Simulation summary

formula	space group	theory	result
Br6IrKNi	P312, #149	r2SCAN+U+rVV10	nearest neighbours (Ir–Br) 2.49 Å; nearest neighbours (Ni–Br) 2.55 Å; nearest neighbours (K–Br) 3.21 Å
NdSmO2Se	P3m1	r2SCAN	nearest neighbours (Sm–O) 2.33 Å; nearest neighbours (Nd–O) 2.38 Å; nearest neighbours (Sm–Se) 3.04 Å